Computed values

[rVV10] rhombohedral TiTeHBr (space group #160): unit cell volume (hexagonal axes) = 232.2 Å³, number of formula units Z = 3
[r2SCAN] rhombohedral CaSrKNF2 (space group #160): unit cell volume (hexagonal axes, Z = 3) = 342.9 Å³, volume per atom = 19.05 Å³
[PBEsol] Cs2SnCl3Br (space group I4mm): unit cell volume (14 atoms) = 528.3 Å³
[r2SCAN] Sr2Pt6SbAs (space group Pmmn): unit cell volume = 425.4 Å³, number of formula units Z = 2
[PBEsol] tetragonal AuPd4Sc5 (space group #123): unit cell volume = 177.4 Å³, number of formula units Z = 1, volume per atom = 17.74 Å³
[SOGGA] Zr2PdLi3Al2 (space group P3m1): unit cell volume = 131.1 Å³, number of atoms in the cell = 8
[GAM] rhombohedral Ga4HgP4Se (space group #160): unit cell volume (hexagonal axes) = 680.2 Å³, number of atoms in the cell = 30
[r2SCAN+rVV10] rhombohedral Th2TeI2 (space group #166): unit cell volume (hexagonal axes) = 520.6 Å³, number of formula units Z = 3
[PBE] trigonal SnGaBaH (space group #156): unit cell volume (Z = 1) = 98.64 Å³
[r2SCAN] cubic Rh3Fe (space group #221): unit cell volume (4 atoms) = 53.88 Å³, volume per atom = 13.47 Å³
[revPBE+D3] α-calcium: unit cell volume (4 atoms) = 160.8 Å³, volume per atom = 40.21 Å³
[r2SCAN] ZrTaAg (space group P4/nmm): unit cell volume = 115.2 Å³, number of formula units Z = 2
[PET-MAD-S 1.6 (machine-learned potential)] tetragonal NbTaTe8 (space group #89): unit cell volume = 303.5 Å³, number of atoms in the cell = 10
[PET-OMAD-S (machine-learned potential)] hexagonal ZnTi2N (space group #194): unit cell volume = 101.3 Å³, number of atoms in the cell = 8
[r2SCAN] cubic GaMgCaSr (space group #216): unit cell volume (Z = 4) = 472.3 Å³, volume per atom = 29.52 Å³
[PBEsol] cubic HgMoTa2 (space group #225): unit cell volume (16 atoms) = 280.1 Å³